MgTi3N (Pm-3m) was studied in r2SCAN meta-GGA, where its λ equals 0.35, its share of the total EPC constant due to the three lowest-frequency phonon branches equals 35 %, its Tc equals 0.14 K, its anisotropic Tc equals 0.18 K, its Tc^McMillan equals 0.16 K and its Tc (Allen-Dynes) equals 0.16 K.